CoV12Si3 in Pmmm by r2SCAN -> shear modulus 107 GPa, elastic modulus 274 GPa, Poisson ratio 0.28, ρ 6.20 g/cm³, B 212 GPa, universal anisotropy index A^U 0.07
C18H48Si4Sn in R3 by r²SCAN+rVV10 -> shear modulus 4.5 GPa, elastic modulus 11.8 GPa, Poisson ratio 0.29, ρ 1.26 g/cm³, B 9.4 GPa, universal anisotropy index A^U 1.3
LiHgAl3Si3O12 in P-1 by r2SCAN -> shear modulus 62 GPa, elastic modulus 157 GPa
InPd7Si2 in I4/mmm by r2SCAN -> shear modulus 54.6 GPa, elastic modulus 148 GPa, Poisson ratio 0.35, ρ 9.79 g/cm³, B 169 GPa, universal anisotropy index A^U 0.75
Rb2Ge2S5 in C2/c by r²SCAN+rVV10 -> shear modulus 7.8 GPa, elastic modulus 20.2 GPa, Poisson ratio 0.30, ρ 3.09 g/cm³, B 16.3 GPa, universal anisotropy index A^U 0.58 [measured: Rb2Ge2S5 (monoclinic): density 3.11 g/cm³ (calculated from lattice parameters, X-ray)]
Pt4CoV5 in P4/mmm by r2SCAN -> shear modulus 122 GPa, elastic modulus 306 GPa, Poisson ratio 0.26, ρ 13.2 g/cm³, B 209 GPa, universal anisotropy index A^U 0.88
ordered LiIn0.5Ga0.5TeSe in C2 by r²SCAN+rVV10 -> shear modulus 15 GPa, elastic modulus 40 GPa
IrBi4O9 in R-3c by r2SCAN -> shear modulus 29 GPa, elastic modulus 73 GPa
Al2Mo3Si4 in C2 by r2SCAN -> shear modulus 147 GPa, elastic modulus 355 GPa, Poisson ratio 0.20, ρ 6.04 g/cm³, B 199 GPa, universal anisotropy index A^U 0.06
AlRu2Sc8 in Imm2 by r2SCAN -> shear modulus 27.0 GPa, elastic modulus 72.9 GPa, Poisson ratio 0.35, ρ 4.26 g/cm³, B 82.4 GPa
NiPt(CN)6 in Fm-3m by r2SCAN -> shear modulus 18.4 GPa, elastic modulus 50.2 GPa, Poisson ratio 0.37, ρ 2.42 g/cm³, B 62.7 GPa, universal anisotropy index A^U 8.4
Nowotny–Juza CdLiAs by r2SCAN -> shear modulus 33.8 GPa, elastic modulus 83.6 GPa, Poisson ratio 0.23, ρ 5.21 g/cm³, B 52.5 GPa, universal anisotropy index A^U 0.07
Cr2TaTe6 in C2/m by r²SCAN+rVV10 -> shear modulus 14.9 GPa, elastic modulus 38.5 GPa, Poisson ratio 0.29, ρ 7.03 g/cm³, B 28.8 GPa, universal anisotropy index A^U 2.2
Sc2YO4 in Pm by r2SCAN -> shear modulus 95 GPa, elastic modulus 240 GPa
Pt3Pb2Te2 in Pmmn by r²SCAN+rVV10 -> shear modulus 20 GPa, elastic modulus 51 GPa
WO3 in P6 by r²SCAN+U -> shear modulus 44 GPa, elastic modulus 101 GPa